We ran rVV10 on ZnPSeS2 (space group C2/m) and found that its formation energy is -0.42 eV/atom.
When intermetallic Mg2Pd3Au3 (space group Pmm2) (superlattice period 1 + 1) is calculated with LAK (remark: doubtful: it includes the strain energy of another functional's geometry), the formation energy is -0.39 eV/atom.
We ran r2SCAN meta-GGA on ScAlPAs (space group P-4m2) and found that its formation energy is -0.84 eV/atom.
We ran r2SCAN meta-GGA on La2Pt2GeAs (space group P-6m2) and found that its formation energy is -1.33 eV/atom.
When Ga3Al2AsP4 (space group Imm2) is calculated with r2SCAN meta-GGA, the formation energy is -0.59 eV/atom.
When MnFeSi5 (space group Cmcm) is calculated with r2SCAN meta-GGA, the formation energy is -0.16 eV/atom.
We ran r2SCAN meta-GGA on intermetallic Ba3PdIn2 (space group C2/c) and found that its formation energy is -0.54 eV/atom.
We ran r2SCAN+rVV10 on BaPdZrTe3 (space group P21/m) and found that its formation energy is -1.29 eV/atom.
When Cs2PdPoO6 (space group P-3m1) is calculated with r2SCAN meta-GGA, the formation energy is -1.03 eV/atom.
We ran MS0 on intermetallic TaRuRhGa (space group F-43m) and found that its formation energy is -0.57 eV/atom.
We ran r2SCAN meta-GGA on intermetallic ScZrRuZn (space group P4mm) and found that its formation energy is -0.53 eV/atom.
We ran DFT (PBE) on paraelectric SbSI (space group Pnma) and found that its formation energy is -0.32 eV/atom. When SbSI (phase not stated) is measured, the formation enthalpy is -25.4 kcal/mol (vapour pressure measurement).
When Cu3SiTe (space group P2/c) is calculated with r2SCAN meta-GGA, the formation energy is -0.06 eV/atom.
When MgZrZn11 (space group C2/m) is calculated with r2SCAN meta-GGA, the formation energy is -0.12 eV/atom.
When BaMgBiSb (barium magnesium bismuth antimonide) (space group I4/mmm) is calculated with r2SCAN+rVV10, the formation energy is -0.83 eV/atom.
When Te2Se (space group P63mc) is calculated with r2SCAN+rVV10, the formation energy is 0.04 eV/atom.
We ran rev-vdW-DF2 on Zr3S2SeTe3 (space group R3) and found that its formation energy is -1.24 eV/atom.
We ran r2SCAN meta-GGA on KInS2 (potassium indium sulfide) (space group C2/c) and found that its formation energy is -1.17 eV/atom.
We ran r2SCAN meta-GGA on intermetallic Ba2Au5Al (space group I4mm) and found that its formation energy is -0.66 eV/atom.
We ran OFR2 on intermetallic Ti2TaIn (space group P4/mmm) (remark: doubtful: it includes the strain energy of another functional's geometry) and found that its formation energy is -0.17 eV/atom.
We ran r2SCAN meta-GGA on SrAu4S3 (strontium gold sulfide) (space group P21/m) and found that its formation energy is -0.66 eV/atom.
We ran r2SCAN meta-GGA on Ca8Mg2Cu (space group C2/m) and found that its formation energy is 0.00 eV/atom.
When TaPdSi (space group Pnma) is calculated with r2SCAN meta-GGA, the formation energy is -0.63 eV/atom.
When FeRh2Se4 (iron rhodium selenide) (space group C2/m) is calculated with r2SCAN meta-GGA, the formation energy is -0.44 eV/atom.
We ran DFT (PBEsol) on CsRbHgTe (cesium rubidium mercury telluride) (space group F-43m) and found that its formation energy is -0.73 eV/atom.
When Ga2Te3 (gallium telluride) (space group Cc) is calculated with r2SCAN+rVV10, the formation energy is -0.37 eV/atom. In the lab, Ga2Te3 (α, F-43m) shows a formation enthalpy of -239 kJ/mol, or -0.495 eV/atom.
When intermetallic TaPd5 (space group Cmmm) is calculated with SevenNet-l3i5 (machine-learned potential), the formation energy is -0.41 eV/atom.
When intermetallic La2Ir3CuAl4 (space group P-4m2) is calculated with r2SCAN meta-GGA, the formation energy is -0.80 eV/atom.
We ran r2SCAN meta-GGA on Pt2TiSi (platinum titanium silicide) (space group Cmcm) and found that its formation energy is -0.94 eV/atom.
When intermetallic Sc3Cu2Ag (space group P4/mmm) is calculated with r2SCAN meta-GGA, the formation energy is -0.27 eV/atom.
We ran DFT-LDA on BaCd3O4 (barium cadmium oxide) (space group Cmmm) (remark: doubtful: it includes the strain energy of another functional's geometry) and found that its formation energy is -1.56 eV/atom.
When Co2Ni2Cu5C (cobalt nickel copper carbide) (space group P3m1) is calculated with r2SCAN meta-GGA, the formation energy is 0.07 eV/atom.